{"compound": "TiHfZrNbO8", "space_group": "Pmmm", "method": "rSCAN", "total spin moment per formula unit [μB]": 0.49}
{"compound": "KNaMo₂O₄", "space_group": "No. 194", "method": "r²SCAN+U", "total spin moment per formula unit [μB]": 0.00}
{"compound": "CsSi27Sb3", "space_group": "Pmma", "method": "r²SCAN", "total spin moment per formula unit [μB]": 0.00}
{"compound": "Zr₂Pd", "space_group": "No. 63", "method": "r²SCAN", "total spin moment per formula unit [μB]": 0.00}
{"compound": "Co₅O₈", "space_group": "No. 216", "method": "PBEsol", "total spin moment per formula unit [μB]": 4.99}
{"compound": "Mg7Tl2", "space_group": "P-31m", "method": "r²SCAN", "total spin moment per formula unit [μB]": 0.00}
{"compound": "MoAg₈Ge₇Si₈P₂₄", "space_group": "No. 8", "method": "r²SCAN", "remark": "the magnetic order is undecided", "total spin moment per formula unit [μB]": 0.00}
{"compound": "SrCa4Sb4", "space_group": "Cmce", "method": "r²SCAN+rVV10", "total spin moment per formula unit [μB]": 0.00}
{"compound": "Ce₃Co₂Si₄", "space_group": "No. 12", "method": "r²SCAN", "total spin moment per formula unit [μB]": 0.42}
{"compound": "CrV(P₂O₇)₂", "space_group": "No. 1", "method": "r²SCAN+U", "total spin moment per formula unit [μB]": 3.0}
{"compound": "tetragonal Heusler Rh₂FeSb", "method": "HISS", "total spin moment per formula unit [μB]": 3.69}
{"compound": "BiAlSeCl₄", "space_group": "No. 82", "method": "r²SCAN+rVV10", "total spin moment per formula unit [μB]": 0.00}
{"compound": "GdNbO₄", "space_group": "No. 15", "method": "r²SCAN", "total spin moment per formula unit [μB]": 0.00}
{"compound": "RhPd₄InSe", "space_group": "No. 123", "method": "r²SCAN", "total spin moment per formula unit [μB]": 0.00}
{"compound": "1T-ZrS₂", "space_group": "No. 164", "method": "r²SCAN+D4", "total spin moment per formula unit [μB]": 0.00}
{"compound": "MgZr₄Pt₄Au₂Pb₄Sn", "space_group": "No. 82", "method": "r²SCAN+rVV10", "total spin moment per formula unit [μB]": 0.00}
{"compound": "scheelite-type GdVO₄", "method": "PBEsol+SOC", "remark": "other calculations of this phase find no net moment", "total spin moment per formula unit [μB]": 6.95}
{"compound": "Ba₂MnVO₆", "space_group": "No. 225", "method": "PBE+U", "remark": "another spin order may be lower", "total spin moment per formula unit [μB]": 4.0}
{"compound": "Tm₄LuOsTe₄", "space_group": "No. 2", "method": "r²SCAN+rVV10", "remark": "4f moments left out", "total spin moment per formula unit [μB]": 0.48}
{"compound": "KHg12", "space_group": "Im-3", "method": "r²SCAN", "total spin moment per formula unit [μB]": 0.00}
{"compound": "Li₅VSi₂O₈", "space_group": "No. 5", "method": "r²SCAN", "total spin moment per formula unit [μB]": 2.00}
{"compound": "FeIr₅", "space_group": "No. 65", "method": "r²SCAN+rVV10", "total spin moment per formula unit [μB]": 0.00}
{"compound": "Mn₃ZnN", "space_group": "No. 221", "method": "LDA", "remark": "other calculations of this phase find no net moment", "total spin moment per formula unit [μB]": 3.23}
{"compound": "CsMgBr₃", "space_group": "No. 221", "method": "r²SCAN+rVV10", "total spin moment per formula unit [μB]": 0.00}
{"compound": "SbSiTe₃", "space_group": "No. 148", "method": "rev-vdW-DF2", "total spin moment per formula unit [μB]": 0.00}
{"compound": "HfVO4", "space_group": "Pmn21", "method": "revTPSS", "remark": "another spin order may be lower", "total spin moment per formula unit [μB]": 1.00}
{"compound": "Ho₈Ir₇Si", "space_group": "No. 221", "method": "r²SCAN", "remark": "4f moments left out; the magnetic order is undecided", "total spin moment per formula unit [μB]": 0.02}
{"compound": "NaReO3", "space_group": "Fd-3m", "method": "r²SCAN", "total spin moment per formula unit [μB]": 2.0}
{"compound": "MnCuAl₂", "space_group": "No. 123", "method": "PBEsol", "remark": "other calculations of this phase find no net moment", "total spin moment per formula unit [μB]": 2.04}
{"compound": "CaNi₂Ga₂", "space_group": "No. 139", "method": "r²SCAN", "remark": "the magnetic order is undecided", "total spin moment per formula unit [μB]": 0.00}
{"compound": "Ba2Sr2Pd11Cd2", "space_group": "R-3m", "method": "r²SCAN", "total spin moment per formula unit [μB]": 0.00}
{"compound": "CsI3Cl2", "space_group": "Amm2", "method": "r²SCAN+rVV10", "total spin moment per formula unit [μB]": 0.00}